Compound  Symmetry  Case  Theory  Result
C18H8N4O2  C2/m  -  HSE06+D3(BJ)  me* 1.36 m_0
As₂La₄STe  Imma  neutral missing Te atom, cell size N_atoms = 32  hybrid DFT (HSE06)  density of states within about 0.4 eV of the Fermi energy 0.370 states/eV per atom